DFT results

HSE06 with spin-orbit coupling run on AuSbTe (Pca21) finished: valley splitting of the valence edge in HSE06 = 0.000 meV, excess of the least direct gap over the band gap with spin-orbit coupling in HSE06 = 0.13 eV
HSE06 with spin-orbit coupling run on BaHI (P-6m2) finished: valley splitting of the valence edge in HSE06 = 0.000 meV